r2SCAN run on CaY3Bi4 (space group P2/c) finished: N(E) within ~0.4 eV of EF = 0.395 states/eV per atom